Computed values

[PET-OMat-S (machine-learned potential)] HfP2Rh2 (P-3m1): unit-cell volume (Z = 1) = 78.65 Å³, volume per atom = 15.73 Å³
[PET-OMat-S (machine-learned potential)] Ag2PbSeTe2 (Cmc21): unit-cell volume (24 atoms) = 807.0 Å³